When TeSeO4 (space group Pmc2_1) is calculated with r2SCAN, the mass density is 5.00 g/cm^3, the energy above the lowest-energy combination of other phases is 33 meV/atom and the energy of cohesion is 3.56 eV/atom. Experiment gives TeSeO4 (Cc) a density of 4.927 g/cm³ (X-ray diffraction).
When the Br(S) defect in AuAsS (space group Pca2_1) is calculated with HSE06 (remark: further charges may be stable), the (1-/1+) level relative to the valence band maximum is 0.62 eV and the (1-/1+) level's depth below the conduction band minimum is 0.22 eV.
When In2AlP3 (space group Cc) is calculated with r2SCAN, the incompressibility is 75 GPa.
When AgCs2F3 (space group Immm) is calculated with r2SCAN+SOC, the formation energy is -2.23 eV/atom.
We ran r2SCAN on Al2Ni3Ti (space group P-3m1) and found that its interband ε2 averaged over 800–2500 nm is 32.
We ran r2SCAN on In7Cu2Ca3 (space group R-3m) and found that its ρλ figure of merit along the worst transport axis is 22.9 ×10⁻¹⁶ Ω m².
When diplutonium trioxide (space group Ia-3) is calculated with r2SCAN+U, the E_hull is 0.0 meV/atom and the mass density is 10.53 g/cm^3. In the lab, Pu2O3 (Ia-3) shows a density of 10.2 g/cm³ (cubic, theoretical density).
We ran r2SCAN+rVV10 on CaSr8P6 (space group R-3) and found that its formation energy is -1.25 eV/atom.
We ran r2SCAN with HSE06 band edges on the N(Si) defect in disilicon dinitride oxide (space group Cmc2_1) and found that its (0/1+) level relative to the valence band maximum is 2.05 eV, its (0/1+) level's depth below the conduction band minimum is 4.56 eV, its (1-/0) level relative to the valence band maximum is 3.36 eV, its (1-/0) level's depth below the conduction band minimum is 3.24 eV, its (2-/1-) level relative to the valence band maximum is 3.73 eV and its (2-/1-) level's depth below the conduction band minimum is 2.88 eV.
When NiSr2TeO6 (space group I4/m) is calculated with r2SCAN+U and HSE06, the ε_inf is 3.80, the ionic contribution to the dielectric constant is 10.2, the index of refraction (n) is 1.95, the birefringence δ is 0.016, the sub-gap reflectivity R is 0.104 and the high-frequency polarizability α∞ is 14.3 Å³ per formula unit.
When ordered CuIn0.5Al0.5SeS (space group P1) is calculated with HSE06 + spin-orbit coupling, the σ/τ (undoped, 900 K) is 0.00015 ×10¹⁸ per Ω m s.
We ran r2SCAN on Pd3RhBa8 (space group C222) and found that its formation energy is -0.39 eV/atom.
We ran r2SCAN on Mo2CaB6 (space group Immm) and found that its formation energy is -0.42 eV/atom.
When Tl3AgU2Se6 (space group C2/m) is calculated with r2SCAN+rVV10, the shortest U–Se distance is 2.82 Å, the shortest Ag–Se distance is 2.89 Å and the shortest Tl–Se distance is 3.23 Å.
When vanadium(IV) sulfide (space group R-3m) is calculated with r2SCAN+D3(BJ), the mean atomic volume is 17.7 Å3/atom.
We ran r2SCAN with HSE06 band edges on the Ga(Zn) defect in GaZnAgS3 (space group Cm) (growth conditions giving the lowest defect formation energy) and found that its formation energy for EF in the middle of the band gap is 0.31 eV.